DFT results

r2SCAN+rVV10 with HSE06 band edges run on Cl1 O1 Sc1 in Pmmn, No. 59, Sm at the Sc position, in the growth that favours it most finished: formation energy ΔE_f with the Fermi level at the center of the bandgap = 0.87 eV
r2SCAN with HSE06 band edges run on In5 Rb1 S8 in C2/m, No. 12, Sm at the In position, site 4i at 0.21 0 0.84, in the growth that favours it most (remark: further charges may be stable) finished: formation energy ΔE_f with the Fermi level at the center of the bandgap = 0.49 eV
r2SCAN+rVV10 with HSE06 band edges run on 1T-ZrS2 in P-3m1, F on S's site, in the growth that favours it most (remark: further charges may be stable) finished: formation energy ΔE_f with the Fermi level at the center of the bandgap = 0.25 eV
r2SCAN+rVV10 with HSE06 band edges run on SrSn2Cl6·5H2O in C2/c, O vacancy, site 4e at 0 0.22 0.25, in equilibrium with the phases into which the crystal would decompose (remark: further charges may be stable) finished: formation energy ΔE_f with the Fermi level at the center of the bandgap = 0.91 eV
r2SCAN+rVV10 with HSE06 band edges run on WMoSe4 in Cmm2, interstitial H, in the growth that favours it most (remark: further charges may be stable) finished: formation energy ΔE_f with the Fermi level at the center of the bandgap = 1.59 eV
r2SCAN with HSE06 band edges run on Al1 Ga3 N4 in Cm, No. 8, Al vacancy defect, in the growth that favours it most finished: formation energy ΔE_f with the Fermi level at the center of the bandgap = 6.98 eV
r2SCAN+rVV10 with HSE06 band edges run on Cd4 Se1 Te3 in P-43m, No. 215, N at the Se position, in the growth that favours it most finished: formation energy ΔE_f with the Fermi level at the center of the bandgap = 2.84 eV
r2SCAN with HSE06 band edges run on N2 O3 Zr3 in Cm, No. 8, vanadium at the Zr position, site 2a at 0.67 0 0.19, in the growth that favours it most (remark: further charges may be stable) finished: formation energy ΔE_f with the Fermi level at the center of the bandgap = 2.39 eV
r2SCAN+rVV10 with HSE06 band edges run on KBiS2 in R-3m, Bi on K's site, in the growth that favours it most (remark: further charges may be stable) finished: formation energy ΔE_f with the Fermi level at the center of the bandgap = -0.60 eV
r2SCAN with HSE06 band edges run on alpha-Zn2V2O7, Zn vacancy defect, in the growth that favours it most finished: formation energy ΔE_f with the Fermi level at the center of the bandgap = 2.42 eV
r2SCAN with HSE06 band edges run on Dy1 P1 S4 in I4_1/acd, No. 142, H interstitial, in the growth that favours it most finished: formation energy ΔE_f with the Fermi level at the center of the bandgap = 1.28 eV
r2SCAN with HSE06 band edges run on Au1 K1 S5 in Ibam, No. 72, O at the S position, site 16k at 0.2 0.36 0.15, in the growth that favours it most finished: formation energy ΔE_f with the Fermi level at the center of the bandgap = 1.61 eV
r2SCAN+rVV10 with HSE06 band edges run on Se4 Te2 W3 in P-6m2, No. 187, F at the Se position, site 2g at 0 0 0.41, in the growth that favours it most finished: formation energy ΔE_f with the Fermi level at the center of the bandgap = 2.09 eV
r2SCAN+rVV10 with HSE06 band edges run on Ga2 Sb1 Se4 in P4/nnc, No. 126, I at the Se position, in the growth that favours it most finished: formation energy ΔE_f with the Fermi level at the center of the bandgap = 1.47 eV
r2SCAN+rVV10 with HSE06 band edges run on AgInTe2 in I-42d, N on Te's site, in the growth that favours it most finished: formation energy ΔE_f with the Fermi level at the center of the bandgap = 3.11 eV
r2SCAN with HSE06 band edges run on Mg3 O4 Zn1 in P-43m, No. 215, Cl at the O position, in the growth that favours it most (remark: further charges may be stable) finished: formation energy ΔE_f with the Fermi level at the center of the bandgap = 0.41 eV